Calculated properties

KYPdCl6 [P312] by r2SCAN+rVV10 => ΔE_hull 66 meV/atom, cohesion energy 3.87 eV atom⁻¹, ρ 2.88 g/cm³
Mo2 Na1 O12 P3 [#5] by r2SCAN+U => ΔE_hull 0.0 meV/atom, ρ 3.44 g/cm³
Bi3 S6 Sb1 [#11] by r2SCAN+rVV10 => ΔE_hull 32 meV/atom, cohesion energy 3.28 eV atom⁻¹, ρ 6.02 g/cm³, heat of formation with spin-orbit effects included -0.289 eV atom⁻¹
Cl4 Rb1 Sb1 [#14] by r2SCAN+rVV10 => ΔE_hull 5 meV/atom, cohesion energy 3.01 eV atom⁻¹, ρ 3.30 g/cm³, heat of formation with spin-orbit effects included -1.526 eV atom⁻¹
As1 La1 O3 [#11] by r²SCAN => ΔE_hull 0.0 meV/atom, cohesion energy 5.73 eV atom⁻¹, ρ 6.13 g/cm³
Pb2Ti3O8 [C2/m] by r2SCAN+rVV10 => ΔE_hull 39 meV/atom, cohesion energy 6.11 eV atom⁻¹, ρ 6.43 g/cm³, heat of formation with spin-orbit effects included -2.697 eV atom⁻¹
cobalt sulfarsenide [#198] by r²SCAN => ΔE_hull 12 meV/atom, cohesion energy 3.99 eV atom⁻¹, ρ 6.41 g/cm³; vs experiment: density = 6330 kg/m³ (cobaltite)
Nb1 Rb3 Se2 Te2 [#42] by r2SCAN+rVV10 => ΔE_hull 30 meV/atom, cohesion energy 3.60 eV atom⁻¹, ρ 4.07 g/cm³, heat of formation with spin-orbit effects included -1.134 eV atom⁻¹
Cs4 F10 Np1 [#87] by r2SCAN+U => ΔE_hull 0.0 meV/atom, ρ 4.52 g/cm³
Cl6 Li2 Se1 [#148] by r2SCAN+rVV10 => ΔE_hull 15 meV/atom, cohesion energy 2.76 eV atom⁻¹, ρ 2.61 g/cm³
Pr2 Se5 Zr1 [#62] by r²SCAN (remark: 4f levels left out) => ΔE_hull 0.0 meV/atom, ρ 6.38 g/cm³
C10H7ClN4 [#2] by r2SCAN+rVV10 => ΔE_hull 320 meV/atom, cohesion energy 5.13 eV atom⁻¹, ρ 1.64 g/cm³
H1 Rh1 S2 [#160] by r2SCAN+rVV10 => ΔE_hull 56 meV/atom, cohesion energy 3.99 eV atom⁻¹, ρ 4.34 g/cm³
Cl1 Cs1 O5 Se1 U1 [#14] by r²SCAN => ΔE_hull 0.0 meV/atom, cohesion energy 4.93 eV atom⁻¹, ρ 4.73 g/cm³, heat of formation with spin-orbit effects included -2.254 eV atom⁻¹
Ca4 S1 Sb2 [#122] by r2SCAN+rVV10 => ΔE_hull 68 meV/atom, cohesion energy 4.02 eV atom⁻¹, ρ 3.71 g/cm³, heat of formation with spin-orbit effects included -1.512 eV atom⁻¹
Ni1 O4 Te1 [#74] by r2SCAN+U+rVV10 => ΔE_hull 119 meV/atom, ρ 5.21 g/cm³, heat of formation with spin-orbit effects included -1.090 eV atom⁻¹